Q: What does PBEsol give for RuIn₃ (P4₂/mnm, #136) (ε_biax = +2.4% in the (110) plane, all other strains zero)?
A: The total energy per atom referenced to zero strain is 16.44 meV/atom and the mean in-plane stress (negative in compression) is 4.687 GPa.

Q: What does PBEsol give for vacancy-ordered double perovskite Cs2TeBr6 (Fm-3m) (-0.75% uniaxial strain along [001])?
A: The total energy per atom referenced to zero strain is 0.097 meV/atom and the σ (uniaxial, tension positive) is -0.095 GPa.

Task: estimate the r2SCAN result for SrSc₂S₃O (Cmc2₁, #36) (under biaxial strain of +1.5% in the (001) plane).
Answer: total energy per atom referenced to zero strain 3.156 meV/atom and mean in-plane stress (negative in compression) 1.768 GPa

Q: What does r2SCAN give for InAl₂P₂As (I4̄m2, #119) (ε_biax = -4.5% in the (110) plane, all other strains zero)?
A: The total energy per atom referenced to zero strain is 56.22 meV/atom and the mean in-plane stress (negative in compression) is -9.579 GPa.

Task: estimate the PBEsol result for KH₂PO₃S (Cm, #8) (under biaxial strain of +3% in the (001) plane).
Answer: total energy per atom referenced to zero strain 5.003 meV/atom and mean in-plane stress (negative in compression) 2.070 GPa

Q: What does r2SCAN give for 15R-SiC (ε_biax = +1.6% in the (112̄0) plane, all other strains zero)?
A: The total energy per atom referenced to zero strain is 9.628 meV/atom and the mean in-plane stress (negative in compression) is 9.042 GPa.

Q: What does SevenNet-0 (machine-learned potential) give for BaSrCa2Sb2O (I4mm) (-2.4% biaxial strain in the (001) plane)?
A: The total energy per atom referenced to zero strain is 7.082 meV/atom and the mean in-plane stress (negative in compression) is -1.631 GPa.

Q: What does PBEsol give for Ga5Al2SbAs6 (R3m) (+1% uniaxial strain along [11-20])?
A: The total energy per atom referenced to zero strain is 0.647 meV/atom and the σ (uniaxial, tension positive) is 0.934 GPa.

Task: estimate the MACE-MPA-0 (machine-learned potential) result for GaIn₄As₂Sb₃ (I4̄m2, #119) (+3% uniaxial deformation along [100]).
Answer: total energy per atom referenced to zero strain 4.797 meV/atom and σ (uniaxial, tension positive) 1.573 GPa

Task: estimate the MACE-MPA-0 (machine-learned potential) result for VFeIrNi (Pmmm, #47) (under biaxial strain of -1% in the (001) plane).
Answer: total energy per atom referenced to zero strain 2.799 meV/atom and mean in-plane stress (negative in compression) -3.663 GPa

Task: estimate the PET-OMAD-S (machine-learned potential) result for wolframite-type MgWO4 (P2/c) (-1% biaxial strain in the (001) plane).
Answer: total energy per atom referenced to zero strain 1.750 meV/atom and mean in-plane stress (negative in compression) -2.583 GPa

Q: What does spline MEAM (force field) give for α-Ti (ε_biax = +1.5% in the (101̄0) plane, all other strains zero)?
A: The total energy per atom referenced to zero strain is 5.917 meV/atom and the mean in-plane stress (negative in compression) is 3.491 GPa.

Task: estimate the LDA result for h-BN (P6₃/mmc, #194) (-1.5% uniaxial deformation along [11̄00]).
Answer: total energy per atom referenced to zero strain 5.331 meV/atom and σ (uniaxial, tension positive) -13.10 GPa

Q: What does r2SCAN give for B4 ZnO (under +1.8% shear between [11̄00] and [112̄0])?
A: The total energy per atom referenced to zero strain is 0.503 meV/atom and the σ_shear is 0.700 GPa.

Task: estimate the PET-MAD-S 1.6 (machine-learned potential) result for Ru₂Rh₄In₅Ga (I4mm, #107) (+3% uniaxial deformation along [110]).
Answer: total energy per atom referenced to zero strain 5.749 meV/atom and σ (uniaxial, tension positive) 3.709 GPa

Q: What does GFN1-xTB (tight binding) give for Al₃P₂As (Imm2, #44) (under biaxial strain of -0.8% in the (001) plane)?
A: The total energy per atom referenced to zero strain is 0.850 meV/atom and the mean in-plane stress (negative in compression) is -0.805 GPa.

Q: What does WC give for A-type La₂O₃ (under +2.4% shear between [0001] and [11̄00])?
A: The total energy per atom referenced to zero strain is 2.122 meV/atom and the σ_shear is 1.720 GPa.

Q: What does HSE06 give for phi-AgIn2 (I4/mcm) (+1% uniaxial strain along [110]) (remark: doubtful: the k-mesh, or the interpolation on it, may be too coarse)?
A: The total energy per atom referenced to zero strain is -0.027 meV/atom and the σ (uniaxial, tension positive) is -0.186 GPa.

Task: estimate the PET-OMat-S (machine-learned potential) result for MgCdSe₂ (P4̄m2, #115) (ε_biax = +1.5% in the (100) plane, all other strains zero).
Answer: total energy per atom referenced to zero strain 3.902 meV/atom and mean in-plane stress (negative in compression) 1.427 GPa

Q: What does LDA give for In₂SbAs (P4̄m2, #115) (-1% uniaxial deformation along [110])?
A: The total energy per atom referenced to zero strain is 0.305 meV/atom and the σ (uniaxial, tension positive) is -0.373 GPa.

Task: estimate the rigid-ion Morse (force field) result for akimotoite (MgSiO₃) (under biaxial strain of -1.5% in the (112̄0) plane).
Answer: total energy per atom referenced to zero strain 4.289 meV/atom and mean in-plane stress (negative in compression) -5.156 GPa

Q: What does PBEsol give for K₄CdCl₆ (R3̄c, #167) (under biaxial strain of -1.5% in the (0001) plane)?
A: The total energy per atom referenced to zero strain is 1.766 meV/atom and the mean in-plane stress (negative in compression) is -0.575 GPa.

Q: What does MACE-MPA-0 (machine-learned potential) give for Bi₂GeO₅ (Cmc2₁, #36) (under uniaxial strain of -3.6% in the [010] direction, other dimensions fixed)?
A: The total energy per atom referenced to zero strain is 7.752 meV/atom and the σ (uniaxial, tension positive) is -4.658 GPa.

Task: estimate the PET-OMat-S (machine-learned potential) result for Cu2ZnSnS4 (I-4) (-2.4% biaxial strain in the (001) plane).
Answer: total energy per atom referenced to zero strain 5.817 meV/atom and mean in-plane stress (negative in compression) -1.934 GPa

Task: estimate the optB88-vdW result for Al₃BN₂P₂ (P4̄m2, #115) (under biaxial strain of +0.8% in the (001) plane).
Answer: total energy per atom referenced to zero strain 1.143 meV/atom and mean in-plane stress (negative in compression) 1.787 GPa

Task: estimate the vdW-DF2 result for Cu₂ZnGeSe₄ (Pmn2₁, #31) (under biaxial strain of -1.6% in the (100) plane).
Answer: total energy per atom referenced to zero strain 3.614 meV/atom and mean in-plane stress (negative in compression) -1.432 GPa

Task: estimate the PET-OMat-S (machine-learned potential) result for Al2CO (R-3m) (+2.25% biaxial strain in the (10-10) plane, other dimensions held).
Answer: total energy per atom referenced to zero strain 13.40 meV/atom and mean in-plane stress (negative in compression) 8.823 GPa

Q: What does mBEEF give for PbTi₂SnO₆ (Amm2, #38) (under biaxial strain of +1.2% in the (001) plane)?
A: The total energy per atom referenced to zero strain is 2.303 meV/atom and the mean in-plane stress (negative in compression) is 2.547 GPa.

Task: estimate the PBEsol result for AgSc₄AlSe₈ (P4̄2m, #111) (under uniaxial strain of +2.4% in the [100] direction, other dimensions fixed).
Answer: total energy per atom referenced to zero strain 1.348 meV/atom and σ (uniaxial, tension positive) 0.720 GPa

Q: What does rev-vdW-DF2 give for TiPt₂S₅Se (Cm, #8) (-0.75% uniaxial deformation along [100])?
A: The total energy per atom referenced to zero strain is 0.160 meV/atom and the σ (uniaxial, tension positive) is -0.230 GPa.

Q: What does rVV10 give for Ga₇AlS₈ (P3m1, #156) (+1% uniaxial deformation along [112̄0])?
A: The total energy per atom referenced to zero strain is 0.666 meV/atom and the σ (uniaxial, tension positive) is 0.946 GPa.

Task: estimate the PET-OMAD-S (machine-learned potential) result for TiCu2Ga5 (I4/mmm) (-0.5% biaxial strain in the (001) plane).
Answer: total energy per atom referenced to zero strain 0.259 meV/atom and mean in-plane stress (negative in compression) -0.555 GPa